DFT results

Within PET-OMat-S (machine-learned potential), MoPO4F in C2/c (remark: doubtful: it relaxed to a cell whose proportions differ from the given one's by over 8%) is found to have a unit-cell volume of 391.4 Å³ and a number of formula units Z of 4.

Within PET-OMat-S (machine-learned potential), RuMn3Te8 in R-3, #148 is found to have a unit-cell volume (hexagonal axes) of 780.4 Å³ and a number of formula units Z of 3.

Zr2Te in P4/nmm, #129 was studied in GGA-PBEsol, where its unit-cell volume (6 atoms) equals 140.4 Å³ and its volume per atom equals 23.40 Å³.

Within r²SCAN+rVV10, Gd2Ni3Si in R-3m, #166 is found to have a unit-cell volume (hexagonal axes) of 277.2 Å³ and a number of formula units Z of 3.

CaZnGa in Imm2 was studied in r²SCAN, where its unit-cell volume (12 atoms) equals 247.9 Å³ and its volume per atom equals 20.66 Å³.

Cs2CuAlCl6 in I-42m, #121 was studied in r²SCAN+rVV10, where its unit-cell volume (20 atoms) equals 694.6 Å³ and its volume per atom equals 34.73 Å³.

Within r²SCAN+rVV10, HgSnGaF6 in P3, #143 is found to have a unit-cell volume (9 atoms) of 125.1 Å³ and a volume per atom of 13.90 Å³.

Tb2Mg3Ni2 in Cmmm, #65 was studied in r²SCAN, where its unit-cell volume (14 atoms) equals 300.2 Å³.

Within EAM (force field), MoPd4 in I4/m is found to have a unit-cell volume (10 atoms) of 153.9 Å³.

Co4Ni8Pt in C2/m, #12 was studied in r²SCAN, where its unit-cell volume equals 286.5 Å³ and its number of atoms in the cell equals 26.

LaRh5As3 in Cmcm, #63 was studied in r²SCAN, where its unit-cell volume equals 620.6 Å³ and its number of formula units Z equals 4.

Cs2O in Pn-3m, #224 was studied in r²SCAN+rVV10, where its unit-cell volume (6 atoms) equals 257.8 Å³.

Cu2Ga4As2Se3S in C2, #5 was studied in r²SCAN, where its unit-cell volume equals 518.0 Å³ and its number of formula units Z equals 2.

Within GGA-PBEsol, KLaTiO4 in P4/nmm is found to have a unit-cell volume of 195.6 Å³ and a number of atoms in the cell of 14.

Within Stillinger-Weber (force field), Cd2HgSSe2 in Cmc2_1, #36 is found to have a unit-cell volume of 643.7 Å³ and a number of formula units Z of 4.

Li8HfO6 in R-3, #148 was studied in GGA-PBE, where its unit-cell volume (hexagonal axes, Z = 3) equals 404.4 Å³.

KLaSi in P4/nmm, #129 was studied in r²SCAN, where its unit-cell volume (Z = 2) equals 234.6 Å³.

Within GGA-PBEsol, Y6In2N in Fm-3m is found to have a unit-cell volume of 880.7 Å³ and a number of formula units Z of 4.

Within r²SCAN, Li2GeF6 in P4_2/mnm, #136 is found to have a unit-cell volume of 182.0 Å³ and a number of formula units Z of 2.

Within GGA-PBEsol, Ba2Ca2Sn2As3P in Cm, #8 is found to have a unit-cell volume of 577.6 Å³, a number of formula units Z of 2 and a volume per atom of 28.88 Å³.

GeSiC2 in P3m1 was studied in r²SCAN, where its unit-cell volume equals 44.45 Å³ and its number of atoms in the cell equals 4.

CdBeSSe in Cm was studied in GGA-PBE, where its unit-cell volume equals 511.0 Å³ and its number of atoms in the cell equals 24.

Within SevenNet-0 (machine-learned potential), SnB2O3F2 in P31m, #157 is found to have a unit-cell volume of 89.66 Å³ and a number of formula units Z of 1.

Ga2InN3 in P21/m was studied in GGA-PBEsol, where its unit-cell volume equals 149.7 Å³, its number of atoms in the cell equals 12 and its volume per atom equals 12.48 Å³.